Simulation summary

r2SCAN + SOC gives AgAsO3 (R-3) (remark: The undoped crystal's own electrons and holes change the coefficient by 10 μV/K or more up to 10¹⁹ per cm³ at 900 K, and the second set's often at heavier doping and lower temperature too. Those values hang on the gap, and on giving electrons and holes the same relaxation time. r2SCAN usually makes a gap too narrow. HSE06 gives these bands a gap of 2.17 eV) a relaxation-time-normalized electrical conductivity of the undoped crystal parallel to the a axis at 600 K of 0.00092 ×10¹⁸ per Ω m s, a relaxation-time-normalized electrical conductivity of the undoped crystal parallel to the a axis at 900 K of 0.038 ×10¹⁸ per Ω m s, an intrinsic σ/τ along c at 600 K of 0.0011 ×10¹⁸ per Ω m s and an intrinsic σ/τ along c at 900 K of 0.044 ×10¹⁸ per Ω m s. DFT-r2SCAN predicts that Rh5AuGa4 (No. 123) has a wavelength at the reflectance minimum of 610 nm and a reflectance at the dip of 50 %. DFT-r2SCAN gives β-SnB4O7 (remark: signs depend on the cell's orientation) a d32 (SHG) of -2.00 pm/V, a d31 (SHG) of -1.80 pm/V and a d33 (SHG) of 0.57 pm/V. DFT-r2SCAN gives Sr2CuWO6 (No. 12) a m_e* (DOS) of 8.3 m0, an effective density of states for electrons at room temperature of 6e+20 per cm³, a spacing of the two lowest conduction bands in the spin channel of the CBM of 1.40 eV, an effective mass of holes of 2.2 m0, a hole density-of-states effective mass of 4.8 m0 and a N_V (300 K) of 2.7e+20 per cm³. DFT-r2SCAN gives LiCu2Sn (No. 194) a formation energy per atom of -0.19 eV/atom. r2SCAN+rVV10 predicts that CdInSbSe (No. 160) has a cell volume per atom of 31.7 A^3/atom. HSE06+BSE predicts that Ba2H2O2ClBr (P3m1) has a refractive index at 589 nm including excitonic effects of 1.850. r2SCAN+rVV10 predicts that pyrite-type MgTe2(110) (top layer MgTe2 (out of Mg2Te2), then Te, from the bulk band edges) has a conduction band minimum below the vacuum level of 3.98 eV. DFT-r2SCAN gives Ba4PtAu2 (No. 12) a Drude plasma frequency of 2.05 eV, a r.m.s. Fermi speed of 3.83 ×10⁵ m/s, a ρ_0 × λ of 46.9 ×10⁻¹⁶ Ω m², a ħω_p,min of 1.84 eV, a highest plasma frequency ω_p in any direction of 2.15 eV and a product of bulk resistivity and mean free path (ρ_0λ) along the optimal axis of 41.2 ×10⁻¹⁶ Ω m². DFT-PBEsol predicts that In4AlGaN6 (No. 6) has a formation energy per atom of -0.28 eV/atom. DFT-PBEsol gives ScZrRuIn (P4mm) an elastic tensor component C44 of 69.70 GPa, a ν_VRH of 0.280, a longitudinal wave speed c_L in a polycrystal of 5.048 km s⁻¹, a transverse wave speed c_T in a polycrystalline solid of 2.790 km s⁻¹ and an elastic-constant Debye temperature T_D of 347.0 K. r2SCAN + SOC gives Zn2SnSiP4 (No. 82) a relaxation-time-normalized electrical conductivity of the undoped crystal parallel to the a axis at 900 K of 0.00091 ×10¹⁸ per Ω m s and an intrinsic σ/τ along c at 900 K of 0.0010 ×10¹⁸ per Ω m s. DFT-r2SCAN predicts that Rh7PtGa4 (P-1) has a formation energy per atom of -0.41 eV/atom. DFT-r2SCAN gives Li3Sc3RhO8 (R-3m) a m_e* (DOS) of 7.8 m0, an effective density of states for electrons at room temperature of 5.5e+20 per cm³, a spacing of the two lowest conduction bands in the spin channel of the CBM of 2.02 eV, an effective mass of holes of 4.1 m0, a hole density-of-states effective mass of 8.2 m0 and a N_V (300 K) of 5.9e+20 per cm³. r2SCAN+rVV10 predicts that MnGa2TeSe3 (No. 1) has a centroid of the Mn-projected phonon DOS of 161 cm^-1, a centroid of the Ga-projected phonon DOS of 172 cm^-1, a centroid of the Te-projected phonon DOS of 111 cm^-1 and a centroid of the Se-projected phonon DOS of 147 cm^-1. DFT-r2SCAN gives ScFePd6 (No. 123) a Sc 3d partial density of states at the Fermi level per eV per Sc atom of 0.36, a Fe 3d partial density of states at the Fermi level per eV per Fe atom of 0.32 and a Pd 4d partial density of states at the Fermi level per eV per Pd atom of 0.51.